monoclinic MnSbSe4 in C2/m / r2SCAN+rVV10 (remark: without LO-TO splitting) / highest optical phonon frequency at Γ 279 cm^-1